With PBEsol, we obtain for 2H-CuAlO2 (P63/mmc) (-1% biaxial strain in the (0001) plane) an energy relative to the unstrained structure of 2.775 meV per atom. Calculations on L12 Pt3In (Pm-3m, no. 221) ((001)-plane biaxial strain: -1.5%) with MACE-MPA-0 (machine-learned potential) yield an energy relative to the unstrained structure of 4.704 meV per atom and an average in-plane stress (tensile positive) of -3.082 GPa. Calculations on rhombohedral B1 Ga1 P2 (R3m, no. 160) (under +3.6% shear between [0001] and [1-100]) with LDA yield an energy relative to the unstrained structure of 4.637 meV per atom and a shear stress of 2.660 GPa. Calculations on Sb8Se3Te (P3m1) (-2.4% biaxial strain in the (0001) plane) with r2SCAN yield an energy relative to the unstrained structure of 7.489 meV per atom and an average in-plane stress (tensile positive) of -1.815 GPa. Calculations on trigonal Cd2 Hg2 S3 Se1 (P3m1, no. 156) ((11-20) biaxial strain, ε_∥ = -1.5%, ε_⊥ = 0) with SevenNet-0 (machine-learned potential) yield an energy relative to the unstrained structure of 4.137 meV per atom and an average in-plane stress (tensile positive) of -1.653 GPa. With PET-MAD-S 1.6 (machine-learned potential), we obtain for ScInN2 (R-3m) (+5.4% shear strain between [0001] and [1-100]) an energy relative to the unstrained structure of 9.769 meV per atom and a shear stress of 4.924 GPa. Calculations on tetragonal In1 N3 Sc2 (I4/mmm, no. 139) ((001)-plane biaxial strain: +1.5%) with r2SCAN+rVV10 yield an energy relative to the unstrained structure of 5.905 meV per atom and an average in-plane stress (tensile positive) of 5.440 GPa. Calculations on tetragonal SrC2 (I4/mmm, no. 139) (+1% axial strain in the [110] direction) with PBEsol yield an energy relative to the unstrained structure of 0.439 meV per atom and a uniaxial tensile stress (negative in compression) of 0.921 GPa. With r2SCAN, we obtain for NaMnO2 (P-1) (+1% uniaxial strain along [001]) (remark: doubtful: it includes the strain energy of another functional's geometry) an energy relative to the unstrained structure of 1.843 meV per atom. Calculations on hexagonal diamond Si (P6_3/mmc, no. 194) (+1.5% axial strain in the [11-20] direction) with modified Tersoff (force field) yield an energy relative to the unstrained structure of 2.530 meV per atom and a uniaxial tensile stress (negative in compression) of 2.717 GPa. With LAK, we obtain for zinc-blende GaSb (F-43m) (+1.2% biaxial strain in the (001) plane) an energy relative to the unstrained structure of 2.495 meV per atom and an average in-plane stress (tensile positive) of 0.930 GPa. With r2SCAN+D3(BJ), we obtain for CdCl2-type CdBr2 (+4.5% axial strain in the [11-20] direction) an energy relative to the unstrained structure of 6.466 meV per atom and a uniaxial tensile stress (negative in compression) of 1.620 GPa. Calculations on rhombohedral Bi1 Ge2 Sb1 Te5 (R3m, no. 160) ((0001)-plane biaxial strain: +1.6%) with LDA yield an energy relative to the unstrained structure of 3.898 meV per atom and an average in-plane stress (tensile positive) of 1.285 GPa. With r2SCAN, we obtain for Mg3Sb2 (P-3m1) (-1.5% biaxial strain in the (0001) plane) an energy relative to the unstrained structure of 4.299 meV per atom and an average in-plane stress (tensile positive) of -1.789 GPa. Calculations on trigonal Mg1 S4 Zn3 (P3m1, no. 156) ((0001) biaxial strain, ε_∥ = +3%, ε_⊥ = 0) with MACE-MPA-0+D3(BJ) (machine-learned potential) yield an energy relative to the unstrained structure of 17.90 meV per atom and an average in-plane stress (tensile positive) of 4.413 GPa. Calculations on rhombohedral Lu1 O6 Y3 (R3, no. 146) ((0001) biaxial strain, ε_∥ = +3.6%, ε_⊥ = 0) with SevenNet-0 (machine-learned potential) yield an energy relative to the unstrained structure of 41.88 meV per atom and an average in-plane stress (tensile positive) of 11.80 GPa. Calculations on rhombohedral Al2 In1 N7 Sc4 (R3m, no. 160) (+0.75% axial strain in the [1-100] direction) with PET-OMat-S (machine-learned potential) yield an energy relative to the unstrained structure of 0.602 meV per atom and a uniaxial tensile stress (negative in compression) of 2.300 GPa. Calculations on trigonal Ge1 Si3 (P3m1, no. 156) ((0001)-plane biaxial strain: -2%) with GFN1-xTB (tight binding) yield an energy relative to the unstrained structure of 10.52 meV per atom and an average in-plane stress (tensile positive) of -3.830 GPa. With SevenNet-l3i5+D3(BJ) (machine-learned potential), we obtain for rhombohedral N2 Si1 Zn1 (R3m, no. 160) ((0001)-plane biaxial strain: +1.5%) an energy relative to the unstrained structure of 5.920 meV per atom and an average in-plane stress (tensile positive) of 5.943 GPa. With PET-OMAD-S (machine-learned potential), we obtain for tetragonal Ge3 Mo1 Si5 W3 (P4mm, no. 99) ((001)-plane biaxial strain: +2.4%) an energy relative to the unstrained structure of 20.94 meV per atom and an average in-plane stress (tensile positive) of 9.658 GPa. Calculations on trigonal Nb1 O9 Sr3 Zr2 (P-3m1, no. 164) (+1.5% axial strain in the [11-20] direction) with PET-OMat-S (machine-learned potential) yield an energy relative to the unstrained structure of 1.534 meV per atom and a uniaxial tensile stress (negative in compression) of 2.633 GPa. Calculations on anatase (TiO2) ((110)-plane biaxial strain: +3%) with PBEsol yield an energy relative to the unstrained structure of 12.85 meV per atom and an average in-plane stress (tensile positive) of 6.202 GPa. Calculations on rhombohedral Hg1 S1 Se1 Zn1 (R3m, no. 160) ((0001) biaxial strain, ε_∥ = +1%, ε_⊥ = 0) with PBEsol yield an energy relative to the unstrained structure of 1.614 meV per atom and an average in-plane stress (tensile positive) of 1.350 GPa. Calculations on MgO (Fm-3m) (+2% biaxial strain in the (110) plane, other dimensions held) with PBE+D3 (remark: doubtful) yield an energy relative to the unstrained structure of 8.964 meV per atom and an average in-plane stress (tensile positive) of 7.354 GPa.